We ran r²SCAN on Li3ErY2Se6 (lithium erbium yttrium selenide) (C2/m) and found that its hole mass (normal to the ab plane) is 0.36 m_e, its hole mass (along a) is 1.9 m_e and its hole mass (along b) is 1.9 m_e.
When Tl3La2PmS6 (thallium lanthanum promethium sulfide) (C2/m) is calculated with r²SCAN+rVV10, the hole mass (normal to the ab plane) is 0.27 m_e, the hole mass (along b) is 0.58 m_e and the hole mass (along a) is 0.58 m_e.
When PaIBr2 (Imm2) is calculated with r²SCAN+rVV10, the hole mass (along a) is 19 m_e.
When CrV4S8 (P63/mmc) is calculated with r²SCAN, the hole mass (in the ab plane) is 2.9 m_e and the hole mass (along c) is 7.1 m_e.
When RbTlCaF4 (rubidium thallium calcium fluoride) (I4mm) is calculated with r²SCAN, the hole mass (in the ab plane) is 1.3 m_e.
When Na6HCl5 (C2/m) is calculated with r²SCAN, the hole mass (at 2° from [101]) is 4.6 m_e, the hole mass (along b) is 14 m_e and the hole mass (at 2° from [10−1]) is 19 m_e.
When Sb3O4F (P21/c) is calculated with r²SCAN, the hole mass (along b) is 1.3 m_e, the hole mass (at 12° from the normal to the bc plane) is 1.4 m_e and the hole mass (at 12° from c) is 6.2 m_e.
When Ba2Ti6O11N2 (Cm) is calculated with r²SCAN, the hole mass (along b) is 0.82 m_e and the hole mass (along c) is 29 m_e.
We ran r²SCAN on Ca4AsPO (I4mm) and found that its hole mass (in the ab plane) is 0.91 m_e and its hole mass (along c) is 0.74 m_e.
When KRhF4 (potassium rhodium fluoride) (P2_1/c) is calculated with r²SCAN, the hole mass (along b) is 4.9 m_e and the hole mass (along c) is 5.6 m_e.
When Gd5Y11O24 (P1) is calculated with r²SCAN, the hole mass (at 11° from [101]) is 4.6 m_e, the hole mass (at 3° from [110]) is 6.5 m_e and the hole mass (at 11° from [011]) is 11 m_e.
We ran r²SCAN+rVV10 on Cs2TlSb (cesium thallium antimonide) (P2_1/m) and found that its hole mass (at 12° from [10−1]) is 1.0 m_e, its hole mass (along b) is 1.3 m_e and its hole mass (at 9° from [101]) is 1.9 m_e.